[HSEsol+SOC] CuLiLa₂Si₂ (space group P-6m2, No. 187): unit cell volume (Z = 1) = 129.9 Å³
[r2SCAN+rVV10] Rh₂HfY (space group Cmcm, No. 63): unit cell volume (Z = 4) = 301.6 Å³
[r2SCAN] Pb₂Rh (space group I4/mcm, No. 140): unit cell volume = 265.9 Å³, number of formula units Z = 4
[PET-OMat-S+D3(BJ) (machine-learned potential)] ZrO2 (space group P42/nmc): unit cell volume = 67.85 Å³, number of atoms in the cell = 6